Simulation summary

Formula & Symmetry & Theory & Result \\
\hline
CaTiGa & P4/nmm & r²SCAN & cell volume (6 atoms) 138.7 Å³ \\
Ta2NbGeSi5 & C2 & PET-OMat-S (machine-learned potential) & cell volume 270.2 Å³; number of formula units Z 2 \\
SnSiGe2 & C2/m & PET-MAD-S 1.6 (machine-learned potential) & cell volume 398.4 Å³; number of formula units Z 4 \\
Ni₆TiZr & Cmmm, No. 65 & LDA & cell volume 186.0 Å³; number of formula units Z 2 \\
α-GaN & - & GFN1-xTB (tight binding) & cell volume (4 atoms) 51.84 Å³ \\
AlLiS₂ & P3m1, No. 156 & SevenNet-l3i5 (machine-learned potential) & cell volume (4 atoms) 81.68 Å³ \\
CuCaO₂ & P4/mmm, No. 123 & r²SCAN & cell volume 46.49 Å³; number of formula units Z 1 \\
Pb₂SiO₄ & I4/mmm, No. 139 & HSE & cell volume 185.3 Å³; number of formula units Z 2 \\
Na3ScCl6 & R-3 & PET-OMAD-S+D3(BJ) (machine-learned potential) & cell volume (hexagonal axes, Z = 3) 704.4 Å³; volume per atom 23.48 Å³ \\
double perovskite InNaRb₂F₆ & - & r²SCAN & cell volume (40 atoms) 648.8 Å³ \\
BiSeI & P6₃mc, No. 186 & HSE06+D3(BJ) & cell volume (6 atoms) 195.1 Å³ \\
elpasolite YNaCs₂Cl₆ & - & r²SCAN+rVV10 & cell volume (40 atoms) 1205 Å³ \\
AuLaSi & Pmma, No. 51 & r²SCAN & cell volume (Z = 2) 140.8 Å³ \\
Hf₄N₃ & I4/mmm, No. 139 & GGA-PBE & cell volume 187.5 Å³; number of formula units Z 2 \\
FeCo & Cmmm, No. 65 & MACE-MPA-0 (machine-learned potential) & cell volume 46.40 Å³; number of formula units Z 2 \\
WV₄ & I4/m, No. 87 & r²SCAN+SOC & cell volume 137.7 Å³; number of atoms in the cell 10; volume per atom 13.77 Å³ \\